Computed values

Formula  Symmetry  Functional  Result
ZrTa2SiC2  P63mc, #186  r²SCAN  unit cell volume 162.5 Å³; number of atoms in the cell 12
CrGa4  Im-3m, #229  PET-OMat-S (machine-learned potential)  unit cell volume (10 atoms) 182.4 Å³